DFT results

Ta2ZnAl5 (space group P4/mmm); r2SCAN meta-GGA; unit cell volume 125.0 Å³; number of formula units Z 1